LiMg4B3N6 (Im-3m, cubic) / DFT-r2SCAN / conventional cell volume: 290.6 Å³ / number of atoms in the cell: 28
NaLiSiF6 (P312) / DFT-HSE06 / conventional cell volume (Z = 1): 103.7 Å³ / volume per atom: 11.52 Å³
In3Ga3Sb2As4 (Cm) / PET-MAD-S 1.6 (machine-learned potential) / conventional cell volume: 660.1 Å³ / number of atoms in the cell: 24 / volume per atom: 27.50 Å³
YbNi2P2 (Fmmm) / HISS / conventional cell volume (Z = 4): 273.9 Å³